DFT results

Q: What does r²SCAN+U give for triclinic V₄Si₄O₁₃ [P1̄]?
A: The bulk modulus K is 126 GPa.

Task: estimate the r2SCAN result for rutile titanium(IV) oxide.
Answer: bulk modulus K 235 GPa
In experiments on it, the bulk modulus is 216 GPa (rutile, 298 K).

Q: What does MACE-MPA-0 (machine-learned potential) give for tetragonal AlNiRuTi [P4mm]?
A: The bulk modulus K is 183 GPa.

Task: estimate the r2SCAN result for rhombohedral Pd₄ZrSc₃ [R3̄m].
Answer: bulk modulus K 121 GPa

Q: What does r2SCAN give for tetragonal Ru₂MgB₂ [P4/mbm]?
A: The bulk modulus K is 233 GPa.

Q: What does r2SCAN give for cubic RhMnTe [F4̄3m]?
A: The bulk modulus K is 115 GPa.

Task: estimate the r2SCAN result for AgBiMo2O8 [I-4].
Answer: bulk modulus K 89 GPa

Q: What does r2SCAN give for cubic GaNiBa [P2₁3]?
A: The bulk modulus K is 50 GPa.

Task: estimate the PET-OMAD-S (machine-learned potential) result for rhombohedral AuCs₃SeS [R3c].
Answer: bulk modulus K 16 GPa

Q: What does r2SCAN give for tetragonal SiB₂P₂ [I4₁md]?
A: The bulk modulus K is 148 GPa.

Task: estimate the r2SCAN result for tetragonal In₂Hg₂Sr [I4/mmm].
Answer: bulk modulus K 45 GPa

Q: What does r2SCAN give for monoclinic Mg₄Ca₃SrSi₈O₂₄ [P2]?
A: The bulk modulus K is 118 GPa.

Q: What does r2SCAN give for tetragonal InPd₉Nb₂ [P4/mmm]?
A: The bulk modulus K is 190 GPa.

Task: estimate the r2SCAN result for hexagonal Nb₃Se₄ [P6₃/m].
Answer: bulk modulus K 77 GPa

Task: estimate the r2SCAN result for tetragonal Pt₆VMg [P4/mmm].
Answer: bulk modulus K 231 GPa

Task: estimate the r²SCAN+rVV10 result for defect chalcopyrite Al₂CdTe₄.
Answer: bulk modulus K 33 GPa

Q: What does r2SCAN give for Ti6C5O [P4/mmm]?
A: The bulk modulus K is 258 GPa.

Q: What does r²SCAN+U give for monoclinic Co₄Fe₈V₃O₃₀P₃ [C2]?
A: The bulk modulus K is 140 GPa.

Q: What does r²SCANh give for wolframite-type zinc tungsten oxide?
A: The bulk modulus K is 164 GPa.
In the lab, it shows a bulk modulus of 145 GPa (wolframite).

Task: estimate the r2SCAN result for cubic PdMgYb₄ [F4̄3m].
Answer: bulk modulus K 36 GPa

Task: estimate the r2SCAN result for monoclinic IrSnSr₂O₆ [C2/m].
Answer: bulk modulus K 172 GPa

Task: estimate the r²SCAN+rVV10 result for ZnHf6N3 [P21/m].
Answer: bulk modulus K 172 GPa

Task: estimate the PBEsol result for KNaMgSiS4 [I222] (remark: doubtful: the cell is unstable against strain in DFT).
Answer: bulk modulus K 32 GPa

Q: What does r2SCAN give for monoclinic AlZnNi₃Y [P2/m]?
A: The bulk modulus K is 134 GPa.

Q: What does r2SCAN give for tetragonal TiPtO₄ [I4₁md]?
A: The bulk modulus K is 247 GPa.

Task: estimate the r²SCAN+rVV10 result for trigonal La₃GeS₂ [P3̄m1].
Answer: bulk modulus K 72 GPa

Task: estimate the r2SCAN result for hexagonal In₃Au₂CuLa₃ [P6̄2m].
Answer: bulk modulus K 73 GPa

Q: What does r²SCAN+rVV10 give for trigonal Cu₂Mg₂Ba₃Sb₄ [P3̄m1]?
A: The bulk modulus K is 46 GPa.

Task: estimate the r²SCAN+rVV10 result for Ba4PtCuZn2 [P-6m2].
Answer: bulk modulus K 14 GPa

Task: estimate the r2SCAN result for orthorhombic Ir₅Co [Cmmm].
Answer: bulk modulus K 336 GPa

Task: estimate the r2SCAN result for tetragonal Al₄NiCuRu₂ [P4mm].
Answer: bulk modulus K 180 GPa

Q: What does r2SCAN give for tetragonal PtS (platinous sulfide) [P4₂/m]?
A: The bulk modulus K is 159 GPa.